Computed values

Formula & Symmetry & Theory & Remark & Result \\
\hline
pentaniobium trisilicide & P6$_3$/mcm, no. 193 & DFT (PBEsol) & - & cell volume V (16 atoms) 254.5 Å³; volume per atom 15.91 Å³ \\
breithauptite (NiSb) & P63/mmc & r2SCAN meta-GGA & - & cell volume (4 atoms) 68.48 Å³ \\
chalcopyrite copper aluminium diselenide & - & r2SCAN meta-GGA & - & unit cell volume 345.8 Å³; number of atoms in the cell 16 \\
TiZrGe & P$\bar{6}$2m, no. 189 & r2SCAN meta-GGA & - & volume of the unit cell 168.1 Å³; number of atoms in the cell 9 \\
V$_2$Li$_3$SbO$_6$ & C2/m, no. 12 & PBE+U & - & cell volume V 247.2 Å³; number of formula units Z 2 \\
trigonal Se & P3221 & PBE+D3(BJ) & doubtful: it relaxed to a cell whose proportions differ from the given one's by over 8% & cell volume 73.16 Å³; number of atoms in the cell 3; volume per atom 24.39 Å³ \\
WPtPd & Imm2 & MACE-MPA-0 (machine-learned potential) & - & cell volume 91.93 Å³; number of atoms in the cell 6 \\
beta-zirconium nitride chloride & - & r²SCAN+rVV10 & - & cell volume V (hexagonal axes) 310.7 Å³; number of atoms in the cell 18; volume per atom 17.26 Å³ \\
Mg2NH & R-3m & TM & - & unit cell volume (hexagonal axes) 153.8 Å³; number of formula units Z 3 \\
AlAuGeSe$_4$ & I$\bar{4}$, no. 82 & HSE06 hybrid DFT & - & unit cell volume 350.8 Å³; number of atoms in the cell 14 \\
Ga$_2$Pt$_2$ScAl & P$\bar{3}$m1, no. 164 & r2SCAN meta-GGA & - & unit-cell volume 96.71 Å³; number of atoms in the cell 6 \\
Mo$_2$RhTe$_4$ & P1, no. 1 & r²SCAN+rVV10 & - & unit cell volume (14 atoms) 353.9 Å³ \\
AuPtAg$_2$Ba & I4mm, no. 107 & DFT (PBEsol) & - & unit-cell volume (Z = 2) 223.0 Å³ \\
Zr$_3$Si & Pm$\bar{3}$m, no. 221 & DFT (PBEsol) & - & unit cell volume 77.24 Å³; number of formula units Z 1 \\
SnGe2C2Si7 & Cm & DFT (PBEsol) & - & conventional cell volume 416.5 Å³; number of formula units Z 2 \\
V$_4$Cr$_2$O$_{13}$ & P2$_1$/c, no. 14 & r²SCAN+U & - & unit cell volume 1095 Å³; number of formula units Z 4 \\
Ir$_3$Si$_4$ & Pnma, no. 62 & r2SCAN meta-GGA & - & unit cell volume 406.3 Å³; number of atoms in the cell 28; volume per atom 14.51 Å³ \\
Sr2Ag4Zn3Sn & P-4m2 & r2SCAN meta-GGA & - & unit cell volume 225.2 Å³; number of atoms in the cell 10 \\
Mo$_4$WNb & Cmm2, no. 35 & r2SCAN meta-GGA & - & unit cell volume (12 atoms) 192.3 Å³ \\
Zr$_2$PbBaO$_6$ & Amm2, no. 38 & revTPSS & - & unit cell volume 296.2 Å³; number of atoms in the cell 20; volume per atom 14.81 Å³ \\
HfSe2 & Pca21 & SevenNet-l3i5+D3(BJ) (machine-learned potential) & - & unit cell volume 263.4 Å³; number of atoms in the cell 12; volume per atom 21.95 Å³ \\
antifluorite disodium oxide & - & r2SCAN meta-GGA & - & cell volume 165.5 Å³; number of formula units Z 4; volume per atom 13.79 Å³ \\
TiMn2Al & P4/mmm & WC & - & unit cell volume (4 atoms) 51.26 Å³ \\
AuGeNbO$_5$ & Pbca, no. 61 & r2SCAN meta-GGA & - & volume of the conventional unit cell 732.8 Å³; number of atoms in the cell 64 \\
Ti$_2$Hf$_2$N$_3$ & C2/m, no. 12 & r2SCAN meta-GGA & - & unit cell volume 168.0 Å³; number of atoms in the cell 14; volume per atom 12.00 Å³ \\
ZrMoN2 & Pmma & DFT (PBEsol) & - & unit cell volume (8 atoms) 86.83 Å³ \\
NiCo$_3$Th$_4$Sr & Pmmn, no. 59 & r²SCAN+rVV10 & - & cell volume (18 atoms) 423.5 Å³ \\
Al2S2Te & I41md & DFT (PBEsol) & - & volume of the unit cell 497.3 Å³; number of atoms in the cell 20 \\
Cd$_2$PCl & R3m, no. 160 & PET-OMAD-S (machine-learned potential) & - & unit-cell volume (hexagonal axes) 327.3 Å³; number of formula units Z 3 \\
As2OSeS & C2/m, no. 12 & HSE06+D3 & - & unit-cell volume (20 atoms) 404.3 Å³ \\
Bi$_2$Na$_3$Cs$_3$ & P3m1, no. 156 & HSE06 hybrid DFT & - & volume of the unit cell 370.2 Å³; number of atoms in the cell 8 \\
t-sodium thiophosphate & - & r²SCAN+rVV10 & - & cell volume V 333.0 Å³; number of atoms in the cell 16 \\